Calculated properties

Q: What does r2SCAN+rVV10 give for FeScSe3 (Cmme)?
A: The magnetic moment is 0.00 μB/formula unit.

Q: What does PBEsol give for Mn2NiCuSb2 (R3m)?
A: The magnetic moment is 8.60 μB/formula unit.

Task: estimate the PBEsol result for Ir2VAl (Fm-3m) (remark: other calculations of this phase find no net moment).
Answer: magnetic moment 1.93 μB/formula unit

Q: What does r2SCAN give for LiAl3H (P4/nmm)?
A: The magnetic moment is 0.00 μB/formula unit.

Q: What does PBE give for Co2PtPd (P4/mmm)?
A: The magnetic moment is 4.55 μB/formula unit.

Q: What does PBE give for Nb2Ir2InSb (I-42d)?
A: The magnetic moment is 0.00 μB/formula unit.

Q: What does PBE give for YCr2Si2 (I4/mmm)?
A: The magnetic moment is 0.00 μB/formula unit.

Q: What does r2SCAN give for D019 Co3Pt (P63/mmc)?
A: The magnetic moment is 6.03 μB/formula unit.

Task: estimate the r2SCAN result for CaFeCoO4 (Pmmn).
Answer: magnetic moment 0.00 μB/formula unit

Q: What does r2SCAN+U give for Ni3FeO4 (C2/m)?
A: The magnetic moment is 2.0 μB/formula unit.

Q: What does PBE give for Sc2As (I4/mmm)?
A: The magnetic moment is 0.00 μB/formula unit.

Task: estimate the r2SCAN result for RhPb (P6/mmm).
Answer: magnetic moment 0.00 μB/formula unit